Compound, Symmetry, Case, Theory, Isomer shift against Ir metal (Ir) [mm/s]
MnNi₆Ir₂, P-1, 193Ir Mössbauer resonance, r²SCAN, 0.97
Sr2IrPdN, P4/mmm, 193Ir Mössbauer spectrum, r²SCAN, 1.88
Sr₂NiIrGa₄, Amm2, 193Ir Mössbauer resonance, r²SCAN, 0.67
Na₂IrH₂F₈, C2/m, 193Ir Mössbauer resonance, r²SCAN, -1.70
V₃Ru₃Ir₂, Pmmm, 193Ir Mössbauer resonance, r²SCAN, 1.50
BaIr2, P6/mmm, 193Ir Mössbauer spectrum, r²SCAN, 2.70
SrMgIrO6, P312, 193Ir Mössbauer spectrum, r²SCAN, 2.42